First-principles data

Within r2SCAN+U, SnTiTl4O6 (space group P-1) is found to have a unit cell volume of 409.4 Å³ and a number of atoms in the cell of 24.